Computed values

alpha-AuTi was studied in r²SCAN+D3, where its unit cell volume (Z = 2) equals 66.08 Å³.
Within HSE, CHfNbSn (space group #164) is found to have a unit cell volume (Z = 2) of 131.7 Å³.
GdHfAl6 (space group I4mm) was studied in r²SCAN, where its unit cell volume equals 292.2 Å³ and its number of atoms in the cell equals 16.
Within SevenNet-0 (machine-learned potential), FePt₄Y (space group #187) is found to have a unit cell volume of 107.1 Å³, a number of formula units Z of 1 and a volume per atom of 17.84 Å³.
K₂Si₂O₅·3H₂O (space group #155) was studied in r²SCAN+rVV10, where its unit cell volume (hexagonal axes) equals 599.4 Å³ and its number of formula units Z equals 3.
Within MS1, TiTa5Ge3 (space group R3) is found to have a unit cell volume (hexagonal axes) of 473.7 Å³ and a number of atoms in the cell of 27.
KLaSiS4 (space group P21/m) was studied in GGA-PBEsol, where its unit cell volume equals 351.1 Å³ and its number of formula units Z equals 2.
Bi₂HfO₆Pd (space group #1) was studied in r²SCAN+rVV10, where its unit cell volume equals 146.7 Å³, its number of atoms in the cell equals 10 and its volume per atom equals 14.67 Å³.